{"formula": "TiFeTe", "sg": "F-43m", "xc": "r²SCAN", "volume of the unit cell (12 atoms) [Å³]": 199.7}
{"formula": "Y4ScP5", "sg": "I4/m", "xc": "GGA-PBEsol", "volume of the unit cell (Z = 2) [Å³]": 424.7}
{"formula": "K2InGaSn4", "sg": "P2_1", "xc": "r2SCAN+rVV10", "volume of the unit cell [Å³]": 479.4, "number of formula units Z": 2}
{"formula": "Ba3ZrNb2O9", "sg": "P-3m1", "xc": "r²SCAN", "volume of the unit cell [Å³]": 211.9, "number of atoms in the cell": 15}
{"formula": "Mg12TeS11", "sg": "Pmmm", "xc": "r²SCAN", "volume of the unit cell [Å³]": 440.4, "number of atoms in the cell": 24}
{"formula": "Nb", "sg": "Fd-3m", "xc": "AM05", "volume of the unit cell (24 atoms) [Å³]": 438.1}
{"formula": "cubic GaN", "xc": "r²SCAN", "volume of the unit cell [Å³]": 91.54, "number of formula units Z": 4, "volume per atom [Å³]": 11.44}
{"formula": "Au2Sn3", "sg": "P6_3/mmc", "xc": "GGA-PBEsol", "volume of the unit cell [Å³]": 238.4, "number of atoms in the cell": 10}
{"formula": "19H-SiC", "xc": "GGA-PBEsol", "volume of the unit cell (38 atoms) [Å³]": 392.5, "volume per atom [Å³]": 10.33}
{"formula": "Pt4Co2Ge3", "sg": "Amm2", "xc": "MACE-MPA-0 (machine-learned potential)", "volume of the unit cell [Å³]": 260.1, "number of formula units Z": 2}
{"formula": "ScTlSe2", "sg": "R-3m", "xc": "GGA-PBEsol", "volume of the unit cell (hexagonal axes) [Å³]": 300.0, "number of formula units Z": 3, "volume per atom [Å³]": 25.00}
{"formula": "Ba3Bi2(PO4)4", "sg": "C2/c", "xc": "r²SCAN", "volume of the unit cell (Z = 4) [Å³]": 1480}
{"formula": "HfTa", "sg": "Fd-3m", "xc": "r²SCAN", "volume of the unit cell [Å³]": 316.5, "number of formula units Z": 8, "volume per atom [Å³]": 19.78}
{"formula": "RaBaFe4O8", "sg": "P-31m", "xc": "r2SCAN+U", "volume of the unit cell (Z = 1) [Å³]": 224.4, "volume per atom [Å³]": 16.03}
{"formula": "TiSi3O8", "sg": "P-4m2", "xc": "rigid-ion Morse (force field)", "volume of the unit cell [Å³]": 221.6, "number of atoms in the cell": 12, "volume per atom [Å³]": 18.47}
{"formula": "Ba2SiGeO6", "sg": "P2_1", "xc": "rigid-ion Morse (force field)", "volume of the unit cell [Å³]": 341.5, "number of atoms in the cell": 20}
{"formula": "MgFeTi4O8", "sg": "F-43m", "xc": "MACE-MPA-0 (machine-learned potential)", "volume of the unit cell (Z = 4) [Å³]": 636.9}
{"formula": "Hf4AuMgAl6", "sg": "C2/m", "xc": "GGA-PBE", "volume of the unit cell (Z = 2) [Å³]": 428.3}
{"formula": "PdSi2", "sg": "C2/m", "xc": "r²SCAN", "volume of the unit cell (12 atoms) [Å³]": 187.2}
{"formula": "Mn3CoP4", "sg": "Pm", "xc": "MACE-MPA-0 (machine-learned potential)", "volume of the unit cell (Z = 1) [Å³]": 90.50, "volume per atom [Å³]": 11.31}
{"formula": "Np2Rh2Sn", "sg": "P4/mbm", "xc": "PET-OMat-S (machine-learned potential)", "volume of the unit cell (Z = 2) [Å³]": 207.8}
{"formula": "GaB5P3As3", "sg": "P3m1", "xc": "GGA-PBEsol", "volume of the unit cell [Å³]": 165.0, "number of formula units Z": 1, "volume per atom [Å³]": 13.75}
{"formula": "AlNbO4", "sg": "I-4m2", "xc": "HSE", "volume of the unit cell (Z = 2) [Å³]": 136.1}
{"formula": "Ag2SnSSe2", "sg": "Cmc2_1", "xc": "r2SCAN+rVV10", "volume of the unit cell (24 atoms) [Å³]": 624.9}
{"formula": "Ag2Al2STeSe2", "sg": "C2", "xc": "PET-OMAD-S (machine-learned potential)", "volume of the unit cell (16 atoms) [Å³]": 391.7, "volume per atom [Å³]": 24.48}
{"formula": "CaSnCl4", "sg": "C2/m", "xc": "r2SCAN+rVV10", "volume of the unit cell [Å³]": 342.8, "number of formula units Z": 2, "volume per atom [Å³]": 28.56}
{"formula": "B2 ScZn", "sg": "Pm-3m", "xc": "MACE-MPA-0 (machine-learned potential)", "volume of the unit cell [Å³]": 37.35, "number of formula units Z": 1}
{"formula": "LiGa3", "sg": "Pm-3m", "xc": "r²SCAN", "volume of the unit cell [Å³]": 64.03, "number of formula units Z": 1}
{"formula": "ZrTaSi2", "sg": "P4/mmm", "xc": "PW91", "volume of the unit cell (4 atoms) [Å³]": 72.91, "volume per atom [Å³]": 18.23}
{"formula": "MnFe2IrO8", "sg": "C2/m", "xc": "r²SCAN", "volume of the unit cell [Å³]": 240.0, "number of atoms in the cell": 24, "volume per atom [Å³]": 10.00}
{"formula": "Al2TeSe", "sg": "P6_3mc", "xc": "HSE06+D3", "volume of the unit cell [Å³]": 228.0, "number of atoms in the cell": 8}
{"formula": "Sr2FeAuO6", "sg": "R-3", "xc": "r²SCAN", "remark": "not the ground state", "volume of the unit cell (hexagonal axes, 30 atoms) [Å³]": 369.0}